{"compound": "HgCd2ZnO4", "space_group": "P3m1", "method": "r2SCAN", "volume of the conventional unit cell [Å³]": 114.7, "number of formula units Z": 1}
{"compound": "NaAlSe₂", "space_group": "I4/mcm", "method": "PET-OMAD-S (machine-learned potential)", "volume of the conventional unit cell [Å³]": 358.4, "number of formula units Z": 4}
{"compound": "Nb₂Al₂C", "space_group": "P6₃/mmc", "method": "r2SCAN", "conventional cell volume [Å³]": 159.0, "number of formula units Z": 2}
{"compound": "MnVO(PO4)", "space_group": "C2/c", "method": "r2SCAN+rVV10", "unit-cell volume [Å³]": 345.3, "number of atoms in the cell": 32}